Crystal  Symmetry  Method  Result
MgCdTe2  Amm2  r²SCAN0  unit cell volume 551.5 Å³; number of formula units Z 4
La2AsTe  R-3m  r²SCAN+rVV10  unit cell volume (hexagonal axes) 378.1 Å³; number of formula units Z 3
MgP4  P2_1/c  GGA-PBEsol  cell volume (Z = 2) 193.0 Å³; volume per atom 19.30 Å³
Rb3HoAc2Te6  C2/m  r²SCAN+rVV10  unit cell volume (Z = 2) 977.8 Å³; volume per atom 40.74 Å³
In4GaSb5  I-4  GGA-PBEsol  unit cell volume 666.5 Å³; number of formula units Z 2
NaGeSb  P3m1  vdW-DF3-opt2  unit cell volume (3 atoms) 82.64 Å³; volume per atom 27.55 Å³
CdTe  -  Stillinger-Weber (force field)  conventional cell volume (8 atoms) 271.8 Å³
Sr3Ti2HfO9  P4/mmm  PET-OMat-S (machine-learned potential)  unit-cell volume 194.2 Å³; number of formula units Z 1; volume per atom 12.95 Å³
Ag  -  PBE+D3  unit cell volume (4 atoms) 67.55 Å³
CH4  I-43m  vdW-DF  cell volume 106.0 Å³; number of formula units Z 2
In3Al2P2Sb3  R3m  PET-OMAD-S (machine-learned potential)  cell volume V (hexagonal axes, 30 atoms) 853.5 Å³
NaLiTe  Pnma  PET-OMat-S (machine-learned potential)  cell volume V (12 atoms) 297.2 Å³